r2SCAN+U run on CsCo2F7 in P2/c finished: total magnetic moment per atom = 0.00 μB per atom
r²SCAN run on rhombohedral GaGe2Sb in R3m finished: total magnetic moment per atom = 0.00 μB per atom